Calculations on Nb₂Se (niobium selenide) (space group P4/nmm) with r2SCAN+rVV10 yield a total spin moment of 0.00 μB/formula unit.